DFT results

Calculations on AgAl15O24 (R3, no. 146) with DFT-r2SCAN yield a volume of the unit cell (hexagonal axes, 120 atoms) of 1049 Å³.
Calculations on TaSiC2 (P3m1, no. 156) with DFT-PBEsol yield a volume of the unit cell (Z = 1) of 48.77 Å³.
Calculations on tetragonal TlS (I4/mcm, no. 140) with PET-OMat-S (machine-learned potential) yield a volume of the unit cell of 443.4 Å³, a number of formula units Z of 8 and a volume per atom of 27.71 Å³.
Calculations on Ta2O5 (Pmmn) with DFT (LDA) yield a volume of the unit cell of 190.4 Å³, a number of atoms in the cell of 14 and a volume per atom of 13.60 Å³.
With r2SCAN+D4, we obtain for Al3RhS6 (Fdd2, no. 43) a volume of the unit cell of 1411 Å³ and a number of atoms in the cell of 80.
Calculations on ordered Ba0.5Sr0.5F (R-3m, no. 166) with DFT-r2SCAN yield a volume of the unit cell (hexagonal axes) of 340.1 Å³ and a number of atoms in the cell of 12.
Calculations on GeF4 (C2/c, no. 15) with HSE06+D3 yield a volume of the unit cell of 313.5 Å³, a number of formula units Z of 4 and a volume per atom of 15.68 Å³.
With PET-OMat-S (machine-learned potential), we obtain for Hf3Co3Ge2Si (P-62m, no. 189) a volume of the unit cell (Z = 1) of 134.3 Å³ and a volume per atom of 14.93 Å³.
Calculations on ScBi4Se7 (P-3m1, no. 164) with r2SCAN+rVV10 yield a volume of the unit cell of 335.8 Å³ and a number of formula units Z of 1.
Calculations on BaSr2Fe2SnO9 (P-3m1, no. 164) with MACE-MPA-0 (machine-learned potential) yield a volume of the unit cell (15 atoms) of 195.2 Å³.
With DFT-r2SCAN, we obtain for FrPdSe2 (Cmcm, no. 63) a volume of the unit cell of 672.0 Å³ and a number of formula units Z of 4.
Calculations on MgAl2SiN4 (I-42m, no. 121) with DFT-r2SCAN yield a volume of the unit cell (Z = 2) of 167.5 Å³.